r²SCAN run on BiHgOS (space group #5) finished: energy above hull = 11 meV/atom, cohesive energy = 2.84 eV/atom, density = 8.79 g/cm³, formation energy with spin-orbit coupling = -0.599 eV/atom
r2SCAN+rVV10 run on KErIn₂Br₆ (space group #146) (remark: 4f levels left out) finished: energy above hull = 43 meV/atom, density = 4.31 g/cm³
r2SCAN+U run on VF₃ (vanadium(III) fluoride) (space group #15) finished: energy above hull = 0.0 meV/atom, density = 3.57 g/cm³; vs experimental value: VF3 (rhombohedral, R-3c): density = 3360 kg/m³
r2SCAN+U run on laihunite (Fe₃Si₂O₈) finished: energy above hull = 44 meV/atom, density = 4.08 g/cm³; vs experimental value: density = 4.11 g/cm³ (laihunite, calculated from X-ray cell)
r²SCAN run on Cs₂HgF₆ (space group #186) finished: energy above hull = 0.0 meV/atom, cohesive energy = 2.81 eV/atom, density = 5.29 g/cm³, formation energy with spin-orbit coupling = -2.037 eV/atom
r2SCAN+rVV10 run on PdGeSe₃ (space group #12) finished: energy above hull = 0.0 meV/atom, cohesive energy = 3.67 eV/atom, density = 5.65 g/cm³
r2SCAN+U run on Cs₃SrPu₂O₉ (space group #8) finished: energy above hull = 75 meV/atom, density = 6.91 g/cm³
r2SCAN+rVV10 run on Y2SiAt2 (space group R-3m) finished: energy above hull = 0.0 meV/atom, density = 6.17 g/cm³, formation energy with spin-orbit coupling = -1.106 eV/atom, states at Fermi level with spin-orbit coupling = 0.06 per eV per atom
r2SCAN+rVV10 run on C₁₂H₇CuF₅N (space group #2) finished: energy above hull = 388 meV/atom, cohesive energy = 5.05 eV/atom, density = 1.99 g/cm³
r2SCAN+rVV10 run on Cs₂Cu₂TiS₄ (space group #132) finished: energy above hull = 0.0 meV/atom, cohesive energy = 4.28 eV/atom, density = 4.35 g/cm³
r2SCAN+rVV10 run on Tl₂BeGeTe₄ (space group #121) finished: energy above hull = 19 meV/atom, cohesive energy = 3.12 eV/atom, density = 7.04 g/cm³, formation energy with spin-orbit coupling = -0.245 eV/atom
r2SCAN+U run on Li₂CaPuCl₈ (space group #2) finished: energy above hull = 25 meV/atom, density = 2.93 g/cm³
r²SCAN run on Y₃Si₂O₆Cl₅ (space group #12) finished: energy above hull = 2 meV/atom, cohesive energy = 5.91 eV/atom, density = 3.19 g/cm³
r2SCAN+U run on Ba₂La₃Cr₃Ti₂O₁₅ (space group #65) finished: energy above hull = 22 meV/atom, density = 6.49 g/cm³
r2SCAN+rVV10 run on Tl₂ICl (space group #160) finished: energy above hull = 46 meV/atom, cohesive energy = 2.79 eV/atom, density = 6.47 g/cm³, formation energy with spin-orbit coupling = -0.838 eV/atom
r2SCAN+rVV10 run on Cs2NaTaSe4 (space group Fddd) finished: energy above hull = 27 meV/atom, cohesive energy = 4.03 eV/atom, density = 4.36 g/cm³, formation energy with spin-orbit coupling = -1.298 eV/atom